Computed values

orthorhombic C₃H₈MnN₂O₆ in Pna2₁ / r²SCAN+U+rVV10 / electron density of states mass: 8.0 m_e / effective density of conduction states at 300 K: 5.7e+20 per cm³ / distance to the next conduction band of its spin: 0.00 eV / hole density of states mass: 30 m_e / effective density of valence states at 300 K: 4e+21 per cm³ / distance to the next valence band of its spin: 0.00 eV
orthorhombic Li₂FeAlO₄ (lithium iron aluminum oxide) in Pmn2₁ / rSCAN (remark: doubtful) / hole mass (harmonic mean over directions): 3.506 m_e